r2SCAN meta-GGA gives RbPO3 (Pnma) (remark: has imaginary modes; without LO-TO splitting) a top zone-centre optical mode of 1263 cm⁻¹.
LDA+U predicts that cesium orthovanadate (Cs3VO4) (I-42m, no. 121) (remark: without LO-TO splitting) has a top zone-centre optical mode of 828 cm⁻¹.
CHGNet 0.3.0+D3(BJ) (machine-learned potential) gives Mg3Mn3Se4Te2 (P3m1) (+3% biaxial strain in the (0001) plane, other dimensions held) (remark: not the ground state; without LO-TO splitting) a top zone-centre optical mode of 240 cm⁻¹.
DFT (PBEsol) predicts that Ca2AgSi (Fm-3m, no. 225) (remark: without LO-TO splitting) has a top zone-centre optical mode of 220 cm⁻¹.
PET-OMat-S (machine-learned potential) gives ZrPdGe (P-6m2) (remark: without LO-TO splitting) a top zone-centre optical mode of 231 cm⁻¹.
r2SCAN+rVV10 predicts that ottemannite tin sesquisulfide (Pnma, no. 62) (-1.5% (001) biaxial strain, out-of-plane dimension fixed) (remark: without LO-TO splitting) has a top zone-centre optical mode of 329 cm⁻¹.
HSE06+D3(BJ) predicts that ZrTiTe4 (P2/m, no. 10) (biaxially strained by +1.2% in the (100) plane) (remark: without LO-TO splitting) has a top zone-centre optical mode of 279 cm⁻¹.
DFT (PBEsol) predicts that cotunnite hafnium oxide (Pnma, no. 62) (remark: without LO-TO splitting) has a top zone-centre optical mode of 690 cm⁻¹. In experiments on HfO2 (monoclinic, P21/c), the highest zone-centre phonon is 774 cm⁻¹ (highest Raman-active mode, Raman spectroscopy).
SevenNet-0 (machine-learned potential) gives Au4Al3 (I4/mmm) (+5.4% shear strain between [110] and [001]) (remark: without LO-TO splitting) a top zone-centre optical mode of 310 cm⁻¹.
PET-OMat-S (machine-learned potential) predicts that Mn2Fe4PtNi5 (Pmm2, no. 25) (remark: without LO-TO splitting) has a top zone-centre optical mode of 272 cm⁻¹.
DFT (PBEsol) gives SrMgAg5 (I-4m2, no. 119) (remark: without LO-TO splitting) a top zone-centre optical mode of 270 cm⁻¹.
r2SCAN meta-GGA gives GaIn3As4 (P-3m1) (remark: without LO-TO splitting) a top zone-centre optical mode of 151 cm⁻¹.
DFT (PBEsol) predicts that Ba3Ag5 (Cmcm) (remark: without LO-TO splitting) has a top zone-centre optical mode of 126 cm⁻¹.
DFT (PBEsol) predicts that Nb2Se5 (C2/m) (remark: without LO-TO splitting) has a top zone-centre optical mode of 359 cm⁻¹.
r2SCAN meta-GGA predicts that Nd2As4O9 (P-1) (remark: without LO-TO splitting) has a top zone-centre optical mode of 836 cm⁻¹.
r2SCAN meta-GGA gives cubic KCdF3 (Pm-3m) (remark: has imaginary modes; without LO-TO splitting) a top zone-centre optical mode of 444 cm⁻¹.
PET-OMat-S (machine-learned potential) gives Hf2FeCu (Fm-3m, no. 225) (remark: without LO-TO splitting) a top zone-centre optical mode of 164 cm⁻¹.
r2SCAN+U gives CsMnZrF7 (Cmcm, no. 63) (remark: has imaginary modes; without LO-TO splitting) a top zone-centre optical mode of 568 cm⁻¹.
MACE-MPA-0 (machine-learned potential) predicts that Cd2SnSiAs4 (I-42m) (remark: without LO-TO splitting) has a top zone-centre optical mode of 329 cm⁻¹.
HISS gives titanium arsenide (TiAs) (P4/nmm, no. 129) (remark: without LO-TO splitting) a top zone-centre optical mode of 281 cm⁻¹.
rigid-ion Morse (force field) predicts that Ca3Zn5O8 (P3m1) (remark: without LO-TO splitting) has a top zone-centre optical mode of 702 cm⁻¹.
HSE06 hybrid DFT gives CdPt2In (Pmm2, no. 25) (remark: without LO-TO splitting) a top zone-centre optical mode of 173 cm⁻¹.
r2SCAN+U predicts that Cs4Fe3F10 (Cmce) (remark: has imaginary modes; without LO-TO splitting) has a top zone-centre optical mode of 478 cm⁻¹.
r2SCAN meta-GGA predicts that CsHO (Cmc21) (remark: doubtful: two programs disagree under PBEsol; without LO-TO splitting) has a top zone-centre optical mode of 3623 cm⁻¹.
r2SCAN meta-GGA predicts that CsKCeF6 (P-31c, no. 163) (remark: without LO-TO splitting) has a top zone-centre optical mode of 501 cm⁻¹.
DFT (PBEsol) gives Ca4Co (Pm-3m) (remark: without LO-TO splitting) a top zone-centre optical mode of 203 cm⁻¹.
PET-OMAD-S (machine-learned potential) predicts that CdHg2Zn2Se5 (R3m, no. 160) (biaxially strained by +1.2% in the (0001) plane) (remark: without LO-TO splitting) has a top zone-centre optical mode of 219 cm⁻¹.
r2SCAN meta-GGA predicts that YZnSn2 (P4/nmm, no. 129) (biaxially strained by +0.5% in the (001) plane) (remark: without LO-TO splitting) has a top zone-centre optical mode of 179 cm⁻¹.
r2SCAN meta-GGA gives Ca3BN3 (P4/mmm, no. 123) (remark: without LO-TO splitting) a top zone-centre optical mode of 1723 cm⁻¹.
r2SCAN meta-GGA predicts that rhombohedral lanthanum gallate (remark: without LO-TO splitting) has a top zone-centre optical mode of 719 cm⁻¹.
SevenNet-0 (machine-learned potential) predicts that CdGaAlSSe3 (P1, no. 1) (remark: without LO-TO splitting) has a top zone-centre optical mode of 383 cm⁻¹.
r2SCAN meta-GGA gives La2ZrN2Se2 (I4/mmm, no. 139) (remark: has imaginary modes; without LO-TO splitting) a top zone-centre optical mode of 521 cm⁻¹.